DFT results

| compound | space group | case | functional | result |
|---|---|---|---|---|
| Ag2MnSnSe4 | No. 31 | at T = 300 K | r²SCAN+rVV10 | lattice thermal conductivity κL 0.50 W/m-K; lattice thermal conductivity without isotope scattering 0.50 W/m-K; lattice thermal conductivity at a crystallite size of 100 nm 0.44 W/m-K; thermal diffusivity due to phonons 0.34 mm²/s; CV 1.50 MJ/(m³ K); heat-capacity-weighted anharmonic linewidth (% of frequency) 7.2 |
| Ba2TeS | No. 166 | at T = 600 K | r²SCAN+rVV10 | κL,a 1.6 W/m-K; lattice thermal conductivity along the b axis 1.6 W/m-K; κL,c 1.9 W/m-K |
| MnTiVSe4 | No. 8 | at T = 600 K | r2SCAN | κL,a 1.1 W/m-K; lattice thermal conductivity along the b axis 2.0 W/m-K; κL,c 1.5 W/m-K |
| NiPtS4 | P2/m | at 600 K | r²SCAN+rVV10 | lattice thermal conductivity κL 25 W/m-K; lattice thermal conductivity without isotope scattering 26 W/m-K; lattice thermal conductivity at a crystallite size of 100 nm 14 W/m-K; thermal diffusivity due to phonons 12 mm²/s; CV 2.15 MJ/(m³ K); heat-capacity-weighted anharmonic linewidth (% of frequency) 0.75 |